Computed values

| Crystal | Space group | Case | Method | Result |
|---|---|---|---|---|
| AcMg6In2 | P4/mmm | - | r2SCAN | formation energy per atom -0.24 eV atom⁻¹ |
| Cu3Te2 | P-42_1m | - | r2SCAN | electric field gradient Vzz at Te 8.08 ×10²¹ V/m²; EFG asymmetry parameter η at the Te site 0.49 |
| Nd4GeTe3 | I4/mmm | - | r2SCAN, from the optical spectrum | free-carrier plasma frequency ωp 3.84 eV |
| CdS | P6_3mc | - | r2SCAN with spin–orbit coupling | intrinsic Seebeck coefficient along the a axis at 900 K -662 μV/K |
| tetragonal K2TeBr6 | - | - | r2SCAN+rVV10 | mean net atomic charge of K from Bader analysis 0.88 e; mean net atomic charge of Te from Bader analysis 1.42 e; mean net atomic charge of Br from Bader analysis -0.53 e |
| marcasite-type RuP2 | Pnnm | on the r2SCAN structure | HSE06 with spin-orbit coupling | calculated minimum direct band gap 1.76 eV |
| Ba3Mg2Zn4 | C2/m | - | r2SCAN | G 10.2 GPa; elastic modulus (E) 27.1 GPa; ν 0.33; crystallographic density Dx 4.31 g/cm³; hydrostatic bulk modulus 26.0 GPa; universal elastic anisotropy index 2.8 |
| Ni8Pd | I4/mmm | - | r2SCAN | abs. cross section per particle volume (small sphere in water, 400–700 nm) 14 μm²/μm³; abs. cross section per particle volume (small sphere in water, 700–1350 nm) 3.2 μm²/μm³ |
| Ga5P4As | R3m | - | PBEsol | formation energy per atom -0.39 eV atom⁻¹ |
| V2O4(OH) | C2/m | - | r2SCAN+U | valence band effective density of states Nv at 300 K 7.7e+19 cm⁻³; VB1–VB2 splitting in the spin channel of the VBM 0.41 eV; absolute energy difference between the majority- and minority-spin VBMs 1.49 eV |
| MgTi4AlC2 | P-6m2 | - | HSE06 | formation energy per atom -0.71 eV atom⁻¹ |
| SrZrP2O8 | P-3m1 | - | PBEsol | C13 31.42 GPa; C33 94.05 GPa; C44 48.12 GPa; Poisson's ratio (Voigt–Reuss–Hill average) 0.259; isotropic aggregate VP 6.026 km/s; isotropic aggregate VS 3.439 km/s |